Computed values

With PET-OMat-S+D3(BJ) (machine-learned potential), we obtain for rhombohedral BiSbSe₃ (No. 160) a unit cell volume (hexagonal axes, 15 atoms) of 410.5 Å³ and a volume per atom of 27.37 Å³.

Calculations on In2Al2AsSb3 (Pmm2) with vdW-DF2 yield a unit cell volume of 271.3 Å³ and a number of atoms in the cell of 8.

With GGA-PBEsol, we obtain for tetragonal Ni₆TiGe (No. 123) a unit-cell volume of 88.82 Å³ and a number of atoms in the cell of 8.

With MACE-MPA-0 (machine-learned potential), we obtain for MoIr3 (P63/mmc) a unit cell volume (Z = 2) of 116.0 Å³ and a volume per atom of 14.50 Å³.

With LDA, we obtain for BaSrZrSnO6 (Pmmm) a conventional cell volume of 135.7 Å³ and a number of atoms in the cell of 10.

Calculations on GdCoGe (Pnma) with r²SCAN yield a cell volume V (12 atoms) of 216.0 Å³.

With r²SCAN, we obtain for monoclinic TiCrBaF₇ (No. 9) a unit cell volume (Z = 4) of 562.4 Å³ and a volume per atom of 14.06 Å³.

With HSE06, we obtain for cubic Mg₄Se₃O (No. 215) a unit cell volume of 173.6 Å³ and a number of formula units Z of 1.

With CHGNet 0.3.0 (machine-learned potential), we obtain for tetragonal Co₈Fe₂WNb (No. 115) a unit cell volume of 285.2 Å³, a number of formula units Z of 2 and a volume per atom of 11.88 Å³.

Calculations on Tl3InSn3O12 (P-1) with r²SCAN yield a volume of the unit cell of 487.5 Å³ and a number of atoms in the cell of 38.

With r²SCAN, we obtain for tetragonal SnZn₂Rh₄Fe (No. 123) a unit cell volume of 112.8 Å³ and a number of atoms in the cell of 8.

Calculations on monoclinic InCd₂NaS₄ (No. 8) with LDA yield a conventional cell volume of 394.5 Å³ and a number of atoms in the cell of 16.

Calculations on orthorhombic PdRuSi₂ (No. 26) with HISS yield a unit cell volume of 109.2 Å³ and a number of atoms in the cell of 8.

With HSE06, we obtain for Ca2Ni4B4ON (Cmmm) a unit cell volume (Z = 2) of 249.8 Å³ and a volume per atom of 10.41 Å³.

With r²SCAN, we obtain for monoclinic InAg₂NaF₆ (No. 14) a unit cell volume of 282.4 Å³, a number of formula units Z of 2 and a volume per atom of 14.12 Å³.

With HSE06, we obtain for cubic IrMgSb (No. 216) a conventional cell volume of 238.5 Å³, a number of formula units Z of 4 and a volume per atom of 19.88 Å³.

Calculations on CaPb3I8 (R-3m) with r²SCAN+rVV10 yield a unit cell volume (hexagonal axes) of 1507 Å³, a number of atoms in the cell of 36 and a volume per atom of 41.87 Å³.

Calculations on orthorhombic Sn₃PdRu₅Mg₃ (No. 44) with r²SCAN yield a conventional cell volume of 375.4 Å³ and a number of atoms in the cell of 24.

Calculations on tetragonal InCu₂Ni (No. 123) with PET-OMat-S (machine-learned potential) yield a unit-cell volume (Z = 1) of 55.00 Å³.

Calculations on monoclinic Al₂InNSb₂ (No. 8) with MS-B86bl yield a conventional cell volume (12 atoms) of 277.6 Å³ and a volume per atom of 23.14 Å³.

With r²SCAN, we obtain for Er3Au (P42/n) a cell volume V of 857.0 Å³ and a number of atoms in the cell of 32.

Calculations on monoclinic VTi₃S₄ (No. 10) with r²SCAN yield a unit-cell volume of 122.3 Å³ and a number of formula units Z of 1.

With r²SCAN, we obtain for tetragonal HgPbS₂ (No. 123) a unit-cell volume (Z = 1) of 94.99 Å³.

Calculations on cubic PtMoNb₆ (No. 200) with GGA-PBEsol yield a unit cell volume of 136.5 Å³ and a number of atoms in the cell of 8.